GaNH₃I₃ (R3) was studied in HSE06 with spin-orbit coupling, where its Rashba parameter at the valence band maximum (HSE06) equals 0.51 eV Å, its overall proportion of CBM spin polarization along one axis from HSE06 equals 50 %, its Eg^dir − Eg (HSE06+SOC) equals 0.04 eV, its overall uniaxial spin fraction at the valence band maximum in HSE06 equals 49 % and its valley splitting at the valence band maximum (HSE06) equals 0.000 meV.